{"compound": "Ta3Mn7FeAl", "space_group": "P3m1, #156", "method": "r2SCAN", "unit cell volume (Z = 1) [Å³]": 157.0, "volume per atom [Å³]": 13.08}
{"compound": "lonsdaleite Ge", "method": "GFN1-xTB (tight binding)", "unit cell volume [Å³]": 97.39, "number of atoms in the cell": 4}
{"compound": "ReNCl4", "space_group": "I4, #79", "method": "r2SCAN+rVV10", "unit cell volume [Å³]": 270.2, "number of atoms in the cell": 12, "volume per atom [Å³]": 22.52}
{"compound": "K5LiO2S", "space_group": "P4/mmm, #123", "method": "r2SCAN+rVV10", "unit cell volume [Å³]": 232.5, "number of atoms in the cell": 9}
{"compound": "Au4Ag2Cd2Sn", "space_group": "C2/m, #12", "method": "PET-OMat-S (machine-learned potential)", "unit cell volume (Z = 2) [Å³]": 357.8, "volume per atom [Å³]": 19.88}
{"compound": "MgCN2", "space_group": "P63/mmc, #194", "method": "PBEsol", "unit cell volume [Å³]": 86.85, "number of atoms in the cell": 8}
{"compound": "BaSr3Pd", "space_group": "I4mm, #107", "method": "r2SCAN", "unit cell volume (10 atoms) [Å³]": 479.3}
{"compound": "YScSbAsO8", "space_group": "I-4m2, #119", "method": "r2SCAN", "unit cell volume (Z = 2) [Å³]": 313.0}
{"compound": "TlBiTe2", "space_group": "I41/amd, #141", "method": "r2SCAN+rVV10", "unit cell volume [Å³]": 537.8, "number of formula units Z": 4, "volume per atom [Å³]": 33.61}
{"compound": "InAl3P3As", "space_group": "P3m1, #156", "method": "LDA", "unit cell volume (8 atoms) [Å³]": 174.0}
{"compound": "MgIrLi2", "space_group": "I4/mmm, #139", "method": "LDA", "unit cell volume (8 atoms) [Å³]": 110.2, "volume per atom [Å³]": 13.78}
{"compound": "In2GaP3", "space_group": "P3m1, #156", "method": "MACE-MPA-0 (machine-learned potential)", "unit cell volume [Å³]": 298.2, "number of formula units Z": 2}
{"compound": "Sr3LaZr4AsO11", "space_group": "P21, #4", "method": "r2SCAN", "unit cell volume (40 atoms) [Å³]": 611.2}
{"compound": "AgCuZn2", "space_group": "Pmm2, #25", "method": "r2SCAN", "unit cell volume [Å³]": 56.31, "number of formula units Z": 1}
{"compound": "TiPtSi", "space_group": "F-43m, #216", "method": "revTPSS", "unit cell volume [Å³]": 199.9, "number of formula units Z": 4}
{"compound": "CaIn", "space_group": "I4/mmm, #139", "method": "r2SCAN", "unit cell volume (Z = 8) [Å³]": 451.8, "volume per atom [Å³]": 28.24}